{"compound": "FrBaAsSe4", "space_group": "P21/m", "method": "r2SCAN+rVV10", "average Bader charge of Fr [e]": 0.83, "average Bader charge of Ba [e]": 1.47, "average Bader charge of As [e]": 0.65, "average Bader charge of Se [e]": -0.74}
{"compound": "CuPd2F6", "space_group": "P42/mnm, #136", "method": "r2SCAN+U", "average Bader charge of Cu [e]": 1.45, "average Bader charge of Pd [e]": 1.34, "average Bader charge of F [e]": -0.69}
{"compound": "CaYRh2Ga", "space_group": "Imm2, #44", "method": "r²SCAN", "average Bader charge of Ca [e]": 1.32, "average Bader charge of Y [e]": 1.63, "average Bader charge of Rh [e]": -1.44, "average Bader charge of Ga [e]": -0.07}
{"compound": "BaAuSn2", "space_group": "Cmcm", "method": "r²SCAN", "average Bader charge of Ba [e]": 1.29, "average Bader charge of Au [e]": -1.08, "average Bader charge of Sn [e]": -0.11}
{"compound": "SrMnIrP2", "space_group": "I-4m2, #119", "method": "r²SCAN", "average Bader charge of Sr [e]": 1.45, "average Bader charge of Mn [e]": 0.80, "average Bader charge of Ir [e]": -0.64, "average Bader charge of P [e]": -0.80}
{"compound": "Sc2Rh3Si5", "space_group": "Ibam, #72", "method": "r²SCAN", "average Bader charge of Sc [e]": 1.64, "average Bader charge of Rh [e]": -1.58, "average Bader charge of Si [e]": 0.30}
{"compound": "C12H14N4O5", "space_group": "P-1, #2", "method": "r2SCAN+rVV10", "average Bader charge of C [e]": 0.54, "average Bader charge of H [e]": 0.36, "average Bader charge of O [e]": -1.25, "average Bader charge of N [e]": -1.30}
{"compound": "Ca2Al3Ge", "space_group": "R-3m, #166", "method": "r²SCAN", "average Bader charge of Ca [e]": 1.28, "average Bader charge of Al [e]": -0.26, "average Bader charge of Ge [e]": -1.78}
{"compound": "Cs4Ag6S5", "space_group": "P31m, #157", "method": "r2SCAN+rVV10", "average Bader charge of Cs [e]": 0.80, "average Bader charge of Ag [e]": 0.19, "average Bader charge of S [e]": -0.87}
{"compound": "BaTa4O6", "space_group": "P4/mmm, #123", "method": "r²SCAN", "average Bader charge of Ba [e]": 1.60, "average Bader charge of Ta [e]": 1.63, "average Bader charge of O [e]": -1.35}
{"compound": "Mg5AuIn", "space_group": "P4/mmm, #123", "method": "r²SCAN", "average Bader charge of Mg [e]": 1.43, "average Bader charge of Au [e]": -3.93, "average Bader charge of In [e]": -3.20}
{"compound": "CeMnNi4", "space_group": "F-43m, #216", "method": "r²SCAN", "average Bader charge of Ce [e]": 1.23, "average Bader charge of Mn [e]": 0.54, "average Bader charge of Ni [e]": -0.44}
{"compound": "Ca3CrTa3N8", "space_group": "R-3m", "method": "r²SCAN", "average Bader charge of Ca [e]": 1.46, "average Bader charge of Cr [e]": 1.57, "average Bader charge of Ta [e]": 2.58, "average Bader charge of N [e]": -1.71}
{"compound": "C8H10Cl3PTi", "space_group": "P-1, #2", "method": "r2SCAN+rVV10", "average Bader charge of Ti [e]": 1.93, "average Bader charge of C [e]": -0.23, "average Bader charge of P [e]": 1.20, "average Bader charge of H [e]": 0.04, "average Bader charge of Cl [e]": -0.58}
{"compound": "Cu4CoBr6F", "space_group": "Cm", "method": "r2SCAN+U", "average Bader charge of Cu [e]": 0.70, "average Bader charge of Co [e]": 1.12, "average Bader charge of Br [e]": -0.52, "average Bader charge of F [e]": -0.78}
{"compound": "Cu5Mg4Te3O18", "space_group": "C2/c, #15", "method": "r2SCAN+U", "average Bader charge of Cu [e]": 1.25, "average Bader charge of Mg [e]": 1.76, "average Bader charge of Te [e]": 3.43, "average Bader charge of O [e]": -1.31}
{"compound": "Y4Rh7As6", "space_group": "Im-3m", "method": "r²SCAN", "average Bader charge of Y [e]": 1.78, "average Bader charge of Rh [e]": -0.53, "average Bader charge of As [e]": -0.56}
{"compound": "FePd9Sn2", "space_group": "P4/mmm, #123", "method": "r²SCAN", "average Bader charge of Fe [e]": 0.86, "average Bader charge of Pd [e]": -0.29, "average Bader charge of Sn [e]": 0.87}
{"compound": "AsP", "space_group": "P2/m, #10", "method": "r2SCAN+rVV10", "average Bader charge of As [e]": 0.13, "average Bader charge of P [e]": -0.13}
{"compound": "Ti3MoGa", "space_group": "C2/m", "method": "r²SCAN", "average Bader charge of Ti [e]": 0.86, "average Bader charge of Mo [e]": -1.35, "average Bader charge of Ga [e]": -1.23}
{"compound": "Y2Sc3Se6", "space_group": "C2/m", "method": "r²SCAN", "average Bader charge of Y [e]": 1.81, "average Bader charge of Sc [e]": 1.67, "average Bader charge of Se [e]": -1.44}
{"compound": "Sr4PbCl10", "space_group": "I4/m", "method": "r2SCAN+rVV10", "average Bader charge of Sr [e]": 1.65, "average Bader charge of Pb [e]": 1.39, "average Bader charge of Cl [e]": -0.80}
{"compound": "Na2PtC2", "space_group": "P-3m1, #164", "method": "r²SCAN", "average Bader charge of Na [e]": 0.85, "average Bader charge of Pt [e]": -0.40, "average Bader charge of C [e]": -0.64}
{"compound": "LaRhIrAl5", "space_group": "Imm2, #44", "method": "r²SCAN", "average Bader charge of La [e]": 1.53, "average Bader charge of Rh [e]": -4.04, "average Bader charge of Ir [e]": -4.58, "average Bader charge of Al [e]": 1.42}
{"compound": "hexagonal copper(II) selenide", "method": "r²SCAN", "average Bader charge of Cu [e]": 0.44, "average Bader charge of Se [e]": -0.44}
{"compound": "double perovskite bismuth nickel manganese oxide", "space_group": "P21/c, #14", "method": "r2SCAN+U", "average Bader charge of Bi [e]": 1.99, "average Bader charge of Ni [e]": 1.35, "average Bader charge of Mn [e]": 1.98, "average Bader charge of O [e]": -1.22}
{"compound": "SrNi4In", "space_group": "F-43m", "method": "r²SCAN", "average Bader charge of Sr [e]": 1.18, "average Bader charge of Ni [e]": -0.36, "average Bader charge of In [e]": 0.28}
{"compound": "Y2SiP", "space_group": "Cmcm", "method": "r²SCAN", "average Bader charge of Y [e]": 1.70, "average Bader charge of Si [e]": -1.42, "average Bader charge of P [e]": -1.98}
{"compound": "RhPdPt6", "space_group": "P4/mmm", "method": "r²SCAN", "average Bader charge of Rh [e]": 0.34, "average Bader charge of Pd [e]": 0.16, "average Bader charge of Pt [e]": -0.08}
{"compound": "GeAs4Se8", "space_group": "F-43m", "method": "r2SCAN+rVV10", "average Bader charge of Ge [e]": 1.01, "average Bader charge of As [e]": 0.66, "average Bader charge of Se [e]": -0.46}
{"compound": "Ni2HfSe3", "space_group": "P21/m, #11", "method": "r2SCAN+rVV10", "average Bader charge of Ni [e]": 0.15, "average Bader charge of Hf [e]": 1.88, "average Bader charge of Se [e]": -0.72}
{"compound": "Ti2Pd9Au", "space_group": "P4/mmm, #123", "method": "r²SCAN", "average Bader charge of Ti [e]": 1.60, "average Bader charge of Pd [e]": -0.33, "average Bader charge of Au [e]": -0.23}